Calculated properties

r2SCAN predicts that the a-Ge₀.₆Al₀.₄O₁.₁N₀.₄₇/4H-SiC interface (remark: a learned potential made the glass) has a gate insulator density ρ_ins of 3.638 g/cm³ and an ion-clamped dielectric constant of the insulator of 3.116. r2SCAN predicts that the a-Zr₀.₆Hf₀.₄O₂/Ge interface (remark: a learned potential made the glass; this method failed its lab check) has a gate insulator density ρ_ins of 6.857 g/cm³ and an ion-clamped dielectric constant of the insulator of 4.459. r2SCAN gives the a-Er₀.₆La₀.₄O₁.₅/GaN interface (remark: a learned potential made the glass) a gate insulator density ρ_ins of 7.516 g/cm³ and an ion-clamped dielectric constant of the insulator of 3.934. r2SCAN gives the a-Hf₀.₆Ga₀.₄O₁.₈/ML WS₂ interface (remark: a learned potential made the glass; this method failed its lab check) a gate insulator density ρ_ins of 7.427 g/cm³ and an ion-clamped dielectric constant of the insulator of 3.789.